Simulation summary

With r2SCAN, we obtain for orthorhombic Lu<sub>4</sub>CSeS (Imma) a unit cell volume of 610.3 Å³ and a number of atoms in the cell of 28.
With rev-vdW-DF2, we obtain for triclinic Al<sub>4</sub>Se<sub>4</sub>BrClI<sub>2</sub> (P1) (remark: doubtful: it relaxed to a cell whose proportions differ from the given one's by over 8%) a unit cell volume of 357.8 Å³, a number of formula units Z of 1 and a volume per atom of 29.82 Å³.
Calculations on orthorhombic PdCs<sub>2</sub>O<sub>2</sub> (Immm) with BEEF-vdW yield a unit cell volume (10 atoms) of 216.4 Å³.
Calculations on orthorhombic BiNO<sub>2</sub>F<sub>6</sub> (Cmmm) with rVV10 yield a unit cell volume of 284.7 Å³ and a number of atoms in the cell of 20.
With WC, we obtain for trigonal Bi<sub>2</sub>BaO<sub>6</sub> (P-31m) a unit cell volume of 160.8 Å³ and a number of atoms in the cell of 9.
Calculations on NiCu3Al (R3m) with EAM (force field) yield a unit cell volume (hexagonal axes) of 188.6 Å³ and a number of atoms in the cell of 15.
With r2SCAN, we obtain for tetragonal PaCuO<sub>4</sub> (I4/mcm) a unit cell volume (Z = 4) of 278.9 Å³.
With PET-OMat-S (machine-learned potential), we obtain for rhombohedral ordered Mg<sub>3</sub>Sb<sub>1.5</sub>As<sub>0.5</sub> (R-3m) a unit cell volume (hexagonal axes) of 844.8 Å³ and a number of atoms in the cell of 30.
Calculations on Ni45IrTe32 (Pm) with r2SCAN yield a unit cell volume of 1391 Å³ and a number of atoms in the cell of 78.
With PBEsol, we obtain for chalcopyrite SnMgAs<sub>2</sub> a unit cell volume of 440.4 Å³, a number of atoms in the cell of 16 and a volume per atom of 27.52 Å³.
Calculations on hexagonal Ni<sub>6</sub>Ge<sub>2</sub>B (P-62m) with r2SCAN yield a unit cell volume (Z = 1) of 95.76 Å³ and a volume per atom of 10.64 Å³.
With r2SCAN, we obtain for half-Heusler TiFeTe a unit cell volume of 199.6 Å³ and a number of atoms in the cell of 12.
Calculations on tetragonal HgCaSrGe (I-4m2) with PBEsol yield a unit cell volume (Z = 2) of 212.7 Å³.
With PET-OMat-S (machine-learned potential), we obtain for tetragonal AlMoN<sub>2</sub> (I4<sub>1</sub>/amd) a unit cell volume of 150.5 Å³ and a number of atoms in the cell of 16.
With PBEsol, we obtain for orthorhombic Pt<sub>4</sub>PdLa (Cmmm) a unit cell volume (Z = 2) of 218.6 Å³.
Calculations on hexagonal SnIn<sub>2</sub>Fe<sub>6</sub>Sb (P-6m2) with GAM yield a unit cell volume of 175.5 Å³ and a number of atoms in the cell of 10.
With vdW-DF2, we obtain for rhombohedral scandium orthoaluminate (R3m) a unit cell volume (hexagonal axes, 15 atoms) of 166.5 Å³.
With r2SCAN, we obtain for rhombohedral MoNb<sub>3</sub>O<sub>6</sub> (R3) a unit cell volume (hexagonal axes) of 339.3 Å³ and a number of atoms in the cell of 30.
With SevenNet-0 (machine-learned potential), we obtain for orthorhombic Ni<sub>3</sub>Co<sub>2</sub>Mn<sub>2</sub> (Cmmm) (remark: not the ground state) a unit cell volume (Z = 2) of 154.6 Å³.
With SevenNet-0 (machine-learned potential), we obtain for monoclinic Bi<sub>3</sub>LiO<sub>8</sub> (C2/m) a unit cell volume of 365.1 Å³ and a number of formula units Z of 2.
Calculations on tetragonal ZnIn<sub>2</sub>GeN<sub>4</sub> (I-4) with PET-OMAD-S (machine-learned potential) yield a unit cell volume (16 atoms) of 212.6 Å³.
With PBE+D3(BJ), we obtain for CuSnO2 (P4mm) a unit cell volume (4 atoms) of 60.21 Å³.
Calculations on alpha-lithium aluminium oxide with PBE yield a unit cell volume (hexagonal axes, 12 atoms) of 99.14 Å³.
Calculations on tetragonal Al<sub>2</sub>Co<sub>2</sub>RhIrTi<sub>2</sub> (P-4m2) with PET-OMat-S (machine-learned potential) yield a unit cell volume (8 atoms) of 108.4 Å³.